{"formula": "KAg₃Sn₄Ge₃Si₃As₁₂", "sg": "R3", "xc": "r2SCAN+rVV10", "unit cell volume (hexagonal axes) [Å³]": 1878, "number of atoms in the cell": 78, "volume per atom [Å³]": 24.08}
{"formula": "Cs₂SiF₆", "sg": "Fm3̄m", "xc": "r²SCAN", "unit cell volume [Å³]": 701.3, "number of atoms in the cell": 36}
{"formula": "NaLi₂AcSb₂", "sg": "P3̄m1", "xc": "HSE06", "unit cell volume (Z = 1) [Å³]": 154.5}
{"formula": "Mg2Zn2SeTe3", "sg": "Pmm2", "xc": "PET-MAD-S 1.6 (machine-learned potential)", "unit cell volume [Å³]": 234.2, "number of atoms in the cell": 8}
{"formula": "Sc₆RhP₂", "sg": "P6̄2m", "xc": "PET-OMat-S (machine-learned potential)", "unit cell volume [Å³]": 173.8, "number of atoms in the cell": 9, "volume per atom [Å³]": 19.31}
{"formula": "KNa2PO3S", "sg": "Cm", "xc": "MACE-MPA-0 (machine-learned potential)", "unit cell volume [Å³]": 275.4, "number of atoms in the cell": 16, "volume per atom [Å³]": 17.21}
{"formula": "Zr₂Co₂Sn", "sg": "P4/mbm", "xc": "BEEF-vdW", "unit cell volume (Z = 2) [Å³]": 171.6, "volume per atom [Å³]": 17.16}
{"formula": "CoAuSn6", "sg": "R-3", "xc": "r²SCAN", "unit cell volume (hexagonal axes) [Å³]": 576.1, "number of formula units Z": 3}
{"formula": "CuBC₄N₄", "sg": "P4̄3m", "xc": "PET-OMAD-S (machine-learned potential)", "unit cell volume [Å³]": 154.9, "number of formula units Z": 1}
{"formula": "Pb₁₂S₁₀TeSe", "sg": "C2/m", "xc": "r²SCAN", "unit cell volume [Å³]": 1326, "number of atoms in the cell": 48}
{"formula": "Ga₇Al₄As₁₁", "sg": "P3m1", "xc": "r²SCAN", "unit cell volume (Z = 1) [Å³]": 501.6}
{"formula": "IrNiSi", "sg": "F4̄3m", "xc": "PBEsol", "unit cell volume (12 atoms) [Å³]": 165.4, "volume per atom [Å³]": 13.78}
{"formula": "ScAsSe₂Te", "sg": "R3m", "xc": "PBE+D3(BJ)", "unit cell volume (hexagonal axes) [Å³]": 359.8, "number of atoms in the cell": 15}
{"formula": "HfTi₂SnO₈", "sg": "Imm2", "xc": "WC", "unit cell volume (Z = 2) [Å³]": 274.7}
{"formula": "Mg2Zn3S4Te", "sg": "R3m", "xc": "PET-OMAD-S (machine-learned potential)", "unit cell volume (hexagonal axes) [Å³]": 666.4, "number of atoms in the cell": 30, "volume per atom [Å³]": 22.21}
{"formula": "PbHgTe₂", "sg": "R3m", "xc": "PET-OMat-S+D3(BJ) (machine-learned potential)", "unit cell volume (hexagonal axes, Z = 3) [Å³]": 446.9}
{"formula": "Ba3GeO5", "sg": "I4/mcm", "xc": "PBE", "unit cell volume [Å³]": 645.0, "number of formula units Z": 4}
{"formula": "Ag₃BiTe₃", "sg": "R3̄", "xc": "r²SCAN", "unit cell volume (hexagonal axes) [Å³]": 1207, "number of formula units Z": 6, "volume per atom [Å³]": 28.74}
{"formula": "LiGa", "sg": "P6₃/mmc", "xc": "r²SCAN", "unit cell volume (8 atoms) [Å³]": 135.2, "volume per atom [Å³]": 16.90}
{"formula": "RhAl3S6", "sg": "R-3", "xc": "PBEsol", "unit cell volume (hexagonal axes) [Å³]": 516.3, "number of atoms in the cell": 30}
{"formula": "PrY₄Au₅Ga₃₀", "sg": "P4/m", "xc": "r²SCAN", "unit cell volume [Å³]": 767.6, "number of atoms in the cell": 40}
{"formula": "FeSi₃", "sg": "Cmce", "xc": "r²SCAN", "unit cell volume (32 atoms) [Å³]": 419.2}
{"formula": "V5Ru", "sg": "Cmmm", "xc": "HSE06", "unit cell volume [Å³]": 155.2, "number of formula units Z": 2}
{"formula": "KLu(SO₄)₂", "sg": "R3̄", "xc": "r²SCAN", "unit cell volume (hexagonal axes) [Å³]": 509.4, "number of formula units Z": 3, "volume per atom [Å³]": 14.15}